DFT results

According to LAK, tetragonal Ga$_{5}$Mn$_{4}$Ni (P4/mmm) (at the lattice parameters of Mn$_{4}$NiAl$_{5}$) has a near-Fermi-level density of states (DOS, window half-width ≈ 0.2 eV) of 0.516 states/eV per atom, a spin polarisation in the vicinity of the Fermi level of -14.21 % and a maximum local spin moment of 3.365 μB.
According to WC, Mo3Ru3AgAl intermetallic (Pmm2) has a near-Fermi-level density of states (DOS, window half-width ≈ 0.2 eV) of 0.973 states/eV per atom.
At the DFT (r2SCAN) level, TaAg2Cu3 (P4mm) shows a near-Fermi-level density of states (DOS, window half-width ≈ 0.2 eV) of 0.479 states/eV per atom.
According to DFT (r2SCAN), trigonal Co$_{4}$In$_{3}$Ni$_{3}$ (P3m1) has a near-Fermi-level density of states (DOS, window half-width ≈ 0.2 eV) of 0.964 states/eV per atom, a spin polarisation in the vicinity of the Fermi level of -68.92 % and a maximum local spin moment of 2.110 μB.
At the DFT (PBEsol) level, hexagonal ordered MoAs$_{0.4}$P$_{0.6}$ (P-6m2) shows a near-Fermi-level density of states (DOS, window half-width ≈ 0.2 eV) of 0.448 states/eV per atom, a G$_{VRH}$ of 131.3 GPa, an E$_{VRH}$ of 329.4 GPa, a C11 of 333.6 GPa, a C12 of 127.0 GPa and a C13 of 165.3 GPa.
According to hybrid DFT (HSE06), cubic AuPt (Pm-3m) has a near-Fermi-level density of states (DOS, window half-width ≈ 0.2 eV) of 0.491 states/eV per atom and an average Fermi velocity of 6.764 10⁵ m/s.
At the DFT (LDA) level, trigonal F$_{6}$MoNa$_{2}$ (P-31m) ((10-10)-plane biaxial strain: +0.75%) shows a near-Fermi-level density of states (DOS, window half-width ≈ 0.2 eV) of 0.864 states/eV per atom, a spin polarisation in the vicinity of the Fermi level of 100 % and a maximum local spin moment of 1.611 μB.
According to DFT (LDA), tetragonal Fe$_{6}$InSb (P4/mmm) ((001)-plane biaxial strain: +3.6%) has a near-Fermi-level density of states (DOS, window half-width ≈ 0.2 eV) of 0.966 states/eV per atom, a spin polarisation in the vicinity of the Fermi level of -69.96 %, a maximum local spin moment of 2.451 μB, a magnetocrystalline anisotropy K per atom (K > 0 for an easy axis) of -0.119 meV/atom, a magnetocrystalline anisotropy energy density (positive for an easy axis) of -1.502 MJ/m³ and a M$_{orb}$ for the most magnetic atomic species of 0.057 μB.